DFT results

Crystal  Space group  Method  Result
SmYNCl3  C2/m, #12  r2SCAN meta-GGA  unit-cell volume 570.5 Å³; number of atoms in the cell 24; volume per atom 23.77 Å³
ScNi7O12  Im-3, #204  CHGNet 0.3.0 (machine-learned potential)  cell volume V (40 atoms) 377.2 Å³
GaAl2Se3Br2  P-3m1, #164  r²SCAN+D4  volume of the unit cell (16 atoms) 432.5 Å³
Sr2IrNiO6  I4/m, #87  SevenNet-0 (machine-learned potential)  conventional cell volume (20 atoms) 252.2 Å³
Ba2Ni5Si4  C2/m, #12  r2SCAN meta-GGA  unit cell volume (22 atoms) 402.2 Å³
Ni4AgCuSn2  P4/mmm  PET-OMat-S (machine-learned potential)  volume of the conventional unit cell 112.1 Å³; number of atoms in the cell 8; volume per atom 14.02 Å³
TiP2S6  Fdd2, #43  r2SCAN meta-GGA  volume of the unit cell (Z = 8) 1897 Å³; volume per atom 26.35 Å³
Tl3AsO4  P63, #173  HSE06 hybrid DFT  unit cell volume (Z = 2) 381.0 Å³